Task: estimate the DFT (r2SCAN) result for LaHfNi2Ge2 (space group P-3m1).
Answer: room-temperature resistivity 47.9 micro-ohm cm

Task: estimate the DFT-PBEsol result for ZrVWSi6 (space group Fmm2).
Answer: room-temperature resistivity 23.6 micro-ohm cm

Task: estimate the PBEsol with spin–orbit coupling result for CaCoIrSi2 (space group I-4m2).
Answer: room-temperature resistivity 13.0 micro-ohm cm

Task: estimate the DFT (r2SCAN) result for SrPtCu (space group P-6m2).
Answer: room-temperature resistivity 7.1 micro-ohm cm